First-principles data

## Co2Rh in Cm
r²SCAN results
E_hull: 48 meV/atom
E_coh: 4.94 eV per atom
electronic density of states at the Fermi level N(EF): 0.78 per eV per atom
Sommerfeld constant without mass enhancement: 5.55 mJ/(mol K²)
crystallographic density Dx: 10.19 g/cm3

## tetragonal Sr3Zn2In in #123
r²SCAN results
E_hull: 48 meV/atom
E_coh: 2.08 eV per atom
electronic density of states at the Fermi level N(EF): 0.59 per eV per atom
Sommerfeld constant without mass enhancement: 8.34 mJ/(mol K²)
crystallographic density Dx: 4.58 g/cm3

## monoclinic LiPu2F8 in #12
r²SCAN results
E_hull: 12 meV/atom
E_coh: 5.23 eV per atom
electronic density of states at the Fermi level N(EF): 0.75 per eV per atom
Sommerfeld constant without mass enhancement: 19.5 mJ/(mol K²)
crystallographic density Dx: 7.38 g/cm3
E_form (SOC): -3.856 eV per atom

## orthorhombic Ba2Cu3Au in #69
r²SCAN results
E_hull: 53 meV/atom
E_coh: 3.43 eV per atom
electronic density of states at the Fermi level N(EF): 0.39 per eV per atom
Sommerfeld constant without mass enhancement: 5.46 mJ/(mol K²)
crystallographic density Dx: 7.17 g/cm3
E_form (SOC): -0.231 eV per atom

## tetragonal La2Co2AlSi in #99
PBEsol+DMFT results
linear specific heat coefficient γ: 11.784 mJ/(mol K²)

## VCrN in P-31m, 2 + 2 superlattice
PBEsol+DMFT results
linear specific heat coefficient γ: 10.998 mJ/(mol K²)

## monoclinic SrSe2F10 in #15
r2SCAN+rVV10 results
heat capacity Cv at 50 K: 65 J/(mol K)
heat capacity Cv at 100 K: 138 J/(mol K)
heat capacity Cv at 200 K: 228 J/(mol K)
heat capacity Cv at 298 K: 270 J/(mol K)
heat capacity Cv at 600 K: 308 J/(mol K)
heat capacity Cv at 1000 K: 318 J/(mol K)

## tetragonal Hf9InSn2 in #123
r²SCAN results
E_hull: 17 meV/atom
E_coh: 5.75 eV per atom
electronic density of states at the Fermi level N(EF): 0.58 per eV per atom
Sommerfeld constant without mass enhancement: 16.3 mJ/(mol K²)
crystallographic density Dx: 12.59 g/cm3
E_form (SOC): -0.237 eV per atom